## WO3 (Pbcn), +1% uniaxial strain along [100]
CHGNet 0.3.0 (machine-learned potential) results
frequency of the lowest Γ-point optical mode (negative values denote imaginary frequencies): 23.57 1/cm

## Bi1 Cs3 O9 Ta2 (P-3m1, trigonal)
MACE-MPA-0 (machine-learned potential) results
frequency of the lowest Γ-point optical mode (negative values denote imaginary frequencies): -61.27 1/cm

## Ba1 Mg1 N2 Rh2 (P4/mmm, tetragonal)
HSE06 results
frequency of the lowest Γ-point optical mode (negative values denote imaginary frequencies): -118.7 1/cm

## As1 In4 P1 Sb2 (R3m, rhombohedral), pressure: 0.5 GPa
MACE-MPA-0+D3(BJ) (machine-learned potential) results
frequency of the lowest Γ-point optical mode (negative values denote imaginary frequencies): 26.36 1/cm